Within r2SCAN+rVV10, rhombohedral Bi₂GeSe₄ [No. 166] is found to have a hydrostatic pressure coefficient of the energy gap of -142 meV/GPa, a calculated band-gap deformation potential dE_g/d ln V of 5.00 eV, a calculated volume deformation potential of the minimum direct band gap of 5.00 eV and a K of 35.1 GPa.

Within r2SCAN+rVV10, orthorhombic Ba(OH)₂·3H₂O [No. 62] is found to have a hydrostatic pressure coefficient of the energy gap of 127 meV/GPa, a calculated band-gap deformation potential dE_g/d ln V of -4.80 eV, a calculated volume deformation potential of the minimum direct band gap of -4.80 eV and a K of 37.8 GPa.

Within r2SCAN+U+rVV10, orthorhombic VOBr [No. 59] is found to have a hydrostatic pressure coefficient of the energy gap of -12.0 meV/GPa, a calculated band-gap deformation potential dE_g/d ln V of 0.40 eV, a calculated volume deformation potential of the minimum direct band gap of 0.14 eV, a logarithmic derivative of the magnetic moment with respect to volume of 0.05 and a K of 33.1 GPa.

monoclinic InV₂O₆ [No. 5] was studied in r2SCAN+U, where its hydrostatic pressure coefficient of the energy gap equals -8.6 meV/GPa, its calculated band-gap deformation potential dE_g/d ln V equals 1.46 eV, its calculated volume deformation potential of the minimum direct band gap equals 1.25 eV, its logarithmic derivative of the magnetic moment with respect to volume equals 0.26 and its K equals 170 GPa.

cubic Cs₂KFeF₆ [No. 225] was studied in r2SCAN+U, where its hydrostatic pressure coefficient of the energy gap equals -13.7 meV/GPa, its calculated band-gap deformation potential dE_g/d ln V equals 0.55 eV, its calculated volume deformation potential of the minimum direct band gap equals -1.85 eV, its logarithmic derivative of the magnetic moment with respect to volume equals 0.00 and its K equals 40.0 GPa.

Within DFT-r2SCAN, Na2Th(PO4)2 [C2/c] is found to have a hydrostatic pressure coefficient of the energy gap of 6.7 meV/GPa, a calculated band-gap deformation potential dE_g/d ln V of -0.35 eV, a calculated volume deformation potential of the minimum direct band gap of -0.27 eV and a K of 52.6 GPa.

triclinic Zr₂ON₂ [No. 1] was studied in DFT-r2SCAN, where its hydrostatic pressure coefficient of the energy gap equals -3.2 meV/GPa, its calculated band-gap deformation potential dE_g/d ln V equals 0.68 eV, its calculated volume deformation potential of the minimum direct band gap equals 0.08 eV and its K equals 212 GPa.

hexagonal Sm₃NiAlS₇ [No. 173] was studied in DFT-r2SCAN (remark: 4f levels left out; 4f moments left out), where its hydrostatic pressure coefficient of the energy gap equals -24.9 meV/GPa, its calculated band-gap deformation potential dE_g/d ln V equals 1.65 eV, its calculated volume deformation potential of the minimum direct band gap equals 1.23 eV, its logarithmic derivative of the magnetic moment with respect to volume equals 0.10 and its K equals 66.4 GPa.

Within DFT-r2SCAN, trigonal KMgIrH₆ [No. 149] is found to have a hydrostatic pressure coefficient of the energy gap of 5.6 meV/GPa, a calculated band-gap deformation potential dE_g/d ln V of -0.18 eV, a calculated volume deformation potential of the minimum direct band gap of -0.26 eV and a K of 31.6 GPa.

Within r2SCAN+U, orthorhombic K₅V₃F₁₄ [No. 66] is found to have a hydrostatic pressure coefficient of the energy gap of -15.0 meV/GPa, a calculated band-gap deformation potential dE_g/d ln V of 0.52 eV, a calculated volume deformation potential of the minimum direct band gap of 0.52 eV, a logarithmic derivative of the magnetic moment with respect to volume of 0.02 and a K of 34.7 GPa.

K2PtTe3O12 [R-3m] was studied in DFT-r2SCAN, where its hydrostatic pressure coefficient of the energy gap equals 62.2 meV/GPa, its calculated band-gap deformation potential dE_g/d ln V equals -7.12 eV, its calculated volume deformation potential of the minimum direct band gap equals -7.12 eV and its K equals 115 GPa.

orthorhombic Cu₂FeSiS₄ [No. 31] was studied in DFT-r2SCAN, where its hydrostatic pressure coefficient of the energy gap equals -6.4 meV/GPa, its calculated band-gap deformation potential dE_g/d ln V equals 0.54 eV, its calculated volume deformation potential of the minimum direct band gap equals 0.51 eV, its logarithmic derivative of the magnetic moment with respect to volume equals 0.16 and its K equals 85.0 GPa.

Within DFT-r2SCAN, tetragonal NdBi₂O₄I [No. 123] (remark: 4f levels left out) is found to have a hydrostatic pressure coefficient of the energy gap of 95.2 meV/GPa, a calculated band-gap deformation potential dE_g/d ln V of -5.95 eV, a calculated volume deformation potential of the minimum direct band gap of -6.53 eV and a K of 62.5 GPa.

layered perovskite K₂NiF₄ was studied in r2SCAN+U, where its hydrostatic pressure coefficient of the energy gap equals 26.2 meV/GPa, its calculated band-gap deformation potential dE_g/d ln V equals -1.44 eV, its calculated volume deformation potential of the minimum direct band gap equals -1.47 eV, its logarithmic derivative of the magnetic moment with respect to volume equals 0.02 and its K equals 54.9 GPa. Measurements on K2NiF4 (I4/mmm) find a bulk modulus of 56.3 GPa (powder, 298 K, high-pressure XRD).

Within r2SCAN+rVV10, monoclinic LaGaSe₂ [No. 8] is found to have a hydrostatic pressure coefficient of the energy gap of -29.7 meV/GPa, a calculated band-gap deformation potential dE_g/d ln V of 1.84 eV, a calculated volume deformation potential of the minimum direct band gap of 2.50 eV and a K of 62.0 GPa.

C8H7NO6 [P21/m] was studied in r2SCAN+rVV10, where its hydrostatic pressure coefficient of the energy gap equals 39.7 meV/GPa, its calculated band-gap deformation potential dE_g/d ln V equals -0.75 eV, its calculated volume deformation potential of the minimum direct band gap equals -0.90 eV and its K equals 19.0 GPa.

Within r2SCAN+U, orthorhombic Sr₂YCo₂GaO₇ [No. 46] is found to have a hydrostatic pressure coefficient of the energy gap of -23.6 meV/GPa, a calculated band-gap deformation potential dE_g/d ln V of 2.65 eV, a calculated volume deformation potential of the minimum direct band gap of -0.25 eV, a logarithmic derivative of the magnetic moment with respect to volume of 0.19 and a K of 112 GPa.

orthorhombic Cu₂HgSnSe₂S₂ [No. 42] was studied in DFT-r2SCAN, where its hydrostatic pressure coefficient of the energy gap equals 7.1 meV/GPa, its calculated band-gap deformation potential dE_g/d ln V equals -0.46 eV, its calculated volume deformation potential of the minimum direct band gap equals -0.61 eV and its K equals 65.1 GPa.

monoclinic CdP₂ [No. 14] was studied in DFT-r2SCAN, where its hydrostatic pressure coefficient of the energy gap equals 22.8 meV/GPa, its calculated band-gap deformation potential dE_g/d ln V equals -1.35 eV, its calculated volume deformation potential of the minimum direct band gap equals -1.35 eV and its K equals 59.3 GPa.

apatite-type Sr₅(PO₄)₃Br was studied in DFT-r2SCAN, where its hydrostatic pressure coefficient of the energy gap equals 66.0 meV/GPa, its calculated band-gap deformation potential dE_g/d ln V equals -4.65 eV, its calculated volume deformation potential of the minimum direct band gap equals -5.13 eV and its K equals 70.4 GPa.

monoclinic C₁₀H₁₆BrN₃ [No. 9] was studied in r2SCAN+rVV10, where its hydrostatic pressure coefficient of the energy gap equals -82.2 meV/GPa, its calculated band-gap deformation potential dE_g/d ln V equals 0.87 eV, its calculated volume deformation potential of the minimum direct band gap equals 0.73 eV and its K equals 10.6 GPa.

monoclinic Ba₇In₂Se₆F₈ [No. 12] was studied in DFT-r2SCAN, where its hydrostatic pressure coefficient of the energy gap equals 31.9 meV/GPa, its calculated band-gap deformation potential dE_g/d ln V equals -1.32 eV, its calculated volume deformation potential of the minimum direct band gap equals -1.32 eV and its K equals 41.5 GPa.

Within DFT-r2SCAN, double perovskite Ba₂ErSbO₆ (remark: 4f levels left out) is found to have a hydrostatic pressure coefficient of the energy gap of 79.7 meV/GPa, a calculated band-gap deformation potential dE_g/d ln V of -11.9 eV, a calculated volume deformation potential of the minimum direct band gap of -11.9 eV and a K of 149 GPa.

Within r2SCAN+rVV10, defect chalcopyrite ZnIn₂Se₄ is found to have a hydrostatic pressure coefficient of the energy gap of 20.1 meV/GPa, a calculated band-gap deformation potential dE_g/d ln V of -0.77 eV, a calculated volume deformation potential of the minimum direct band gap of -0.77 eV and a K of 38.5 GPa.